Within r2SCAN+rVV10, LiTaSe2 (space group R3m) (temperature: 300) is found to have a lattice thermal conductivity along c at 300 K by the Boltzmann equation in r2SCAN of 2.83 W/(m K).

Within r2SCAN+rVV10, In2Te2S (space group Cc) (temperature: 300) is found to have a lattice thermal conductivity along c at 300 K by the Boltzmann equation in r2SCAN of 2.67 W/(m K).

Within r²SCAN, Si2Se (space group Ama2) (temperature: 300, grain: 20) is found to have a lattice thermal conductivity along c at 300 K by the Boltzmann equation in r2SCAN of 14.33 W/(m K).

AuScO2 (space group R-3m) (temperature: 300) was studied in r²SCAN, where its lattice thermal conductivity along c at 300 K by the Boltzmann equation in r2SCAN equals 21.51 W/(m K).